DFT results

AuCl2 (gold(I,III) chloride) (P-1) was studied in r2SCAN+rVV10, where its hole eff. mass (3° from a) equals 0.85 m₀, its hole mass mh at 24 degrees from [011] equals 7.0 m₀ and its hole mass mh at 23 degrees from [01−1] equals 18 m₀.